First-principles data

r2SCAN with HSE06 band edges gives interstitial Ti in TiSn2O4 (space group P42/mbc) a transition level above valence band (+4/+3) of 1.33 eV.

DD-RSH-CAM gives Li on Sr's site in SrCaMgSbAs (space group Cmc21) a transition level above valence band (0/-1) of 0.05 eV and a transition level below conduction band (0/-1) of 1.65 eV.

r2SCAN with HSE06 band edges gives O-site Cl in NZP-type BaZr4P6O24 (18f (0.07, 0.22, 0.7)) a transition level above valence band (+1/-1) of 4.17 eV and a transition level below conduction band (+1/-1) of 2.26 eV.

DD-RSH-CAM predicts that F-site O in LiSeF5 (space group Cc, no. 9) (Wyckoff position 4a (0.33, 0.48, 0.3)) (remark: further charges may be stable) has a transition level above valence band (+1/-1) of 4.35 eV and a transition level below conduction band (+1/-1) of 6.39 eV.